## Mg5Cu3 in Cmmm
PET-OMat-S (machine-learned potential) results
conventional cell volume: 271.7 Å³
number of formula units Z: 2

## ZnCa$_2$AsP in P2$_1$/m
r2SCAN results
conventional cell volume (10 atoms): 230.5 Å³

## Mo$_3$Ti in Immm
r2SCAN results
conventional cell volume (Z = 2): 124.4 Å³

## B1 HfN
SevenNet-0 (machine-learned potential) results
conventional cell volume (Z = 4): 93.41 Å³
volume per atom: 11.68 Å³

## Cd$_2$SrAs$_2$ in P$\bar{3}$m1
PBE results
conventional cell volume: 132.4 Å³
number of atoms in the cell: 5
volume per atom: 26.49 Å³

## NiFeBaP$_2$O$_8$ in R3
CHGNet 0.3.0 (machine-learned potential) results
conventional cell volume (hexagonal axes): 498.5 Å³
number of atoms in the cell: 39

## Bi$_2$Sr$_3$O in Pbam
r2SCAN+rVV10 results
conventional cell volume: 730.6 Å³
number of formula units Z: 4
volume per atom: 30.44 Å³

## BaPt2Cu3 in P6/mmm
PET-OMAD-S (machine-learned potential) results
conventional cell volume (6 atoms): 104.7 Å³

## KV5Te8 in C2/m
r2SCAN+rVV10 results
conventional cell volume (Z = 2): 738.4 Å³
volume per atom: 26.37 Å³

## face-centered cubic Ta
PBE results
conventional cell volume (4 atoms): 75.27 Å³

## Na$_3$Cs$_3$P$_2$ in R$\bar{3}$m
BLYP results
conventional cell volume (hexagonal axes): 1016 Å³
number of formula units Z: 3

## Pd$_6$PtFe in Cmcm
PBEsol results
conventional cell volume: 458.6 Å³
number of atoms in the cell: 32

## HfTiCO in R3m
SevenNet-l3i5 (machine-learned potential) results
conventional cell volume (hexagonal axes, 12 atoms): 138.4 Å³
volume per atom: 11.53 Å³

## CdZnHfMg in Cm
PBEsol results
conventional cell volume: 598.7 Å³
number of formula units Z: 8

## Al$_3$CuAs$_2$Se$_2$ in P$\bar{4}$m2
r2SCAN results
conventional cell volume (Z = 1): 177.8 Å³
volume per atom: 22.23 Å³

## Zn$_4$CuFe$_4$ in I4/mmm
r2SCAN results
conventional cell volume (Z = 2): 225.5 Å³
volume per atom: 12.53 Å³

## Ru2ZnSi in P4/mmm
PET-OMAD-S (machine-learned potential) results
conventional cell volume (Z = 1): 50.78 Å³

## Sr$_3$BaSeTe$_3$ in Amm2
PBEsol results
conventional cell volume: 575.1 Å³
number of formula units Z: 2
volume per atom: 35.95 Å³

## Ga$_3$Al$_5$P$_7$Sb in Cm
SevenNet-0 (machine-learned potential) results
conventional cell volume: 695.1 Å³
number of formula units Z: 2

## RhSr$_2$LiH$_4$ in I4/mmm
r2SCAN results
conventional cell volume: 225.1 Å³
number of atoms in the cell: 16
volume per atom: 14.07 Å³

## LaSiI in P$\bar{3}$m1
r2SCAN+rVV10 results
conventional cell volume (Z = 2): 182.8 Å³
volume per atom: 30.47 Å³

## CaK$_2$P$_2$O$_7$ in P2$_1$/c
r2SCAN results
conventional cell volume: 701.8 Å³
number of formula units Z: 4

## Ag$_2$Cu$_3$Ni$_4$ in Imm2
PBEsol results
conventional cell volume (18 atoms): 217.0 Å³

## CO$_2$-III
r2SCAN+D3(BJ) results
conventional cell volume (12 atoms): 167.2 Å³
volume per atom: 13.94 Å³

## NiCaSi$_2$ in R$\bar{3}$m
MS1 results
conventional cell volume (hexagonal axes): 211.5 Å³
number of atoms in the cell: 12

## beta-PdCl$_2$
r2SCAN+rVV10 results
conventional cell volume (hexagonal axes, Z = 18): 1233 Å³

## Ru$_3$LaSiSb in P$\bar{6}$m2
PET-OMAD-S (machine-learned potential) results
conventional cell volume (Z = 1): 108.1 Å³

## BiZn$_3$Ca$_3$P$_2$H$_3$ in R3
PBEsol+D3 results
conventional cell volume (hexagonal axes): 597.2 Å³
number of formula units Z: 3
volume per atom: 16.59 Å³

## Sn$_2$ZnBeSb$_3$P in P1
r2SCAN results
conventional cell volume: 219.3 Å³
number of formula units Z: 1

## hcp Mg in P6$_3$/mmc
PET-OMAD-S (machine-learned potential) results
conventional cell volume (2 atoms): 44.83 Å³

## K2PaTe3O12 in R-3m
r2SCAN results
conventional cell volume (hexagonal axes): 891.0 Å³
number of formula units Z: 3

## TiMnF$_6$ in Fm$\bar{3}$m
LDA results
conventional cell volume: 471.5 Å³
number of formula units Z: 4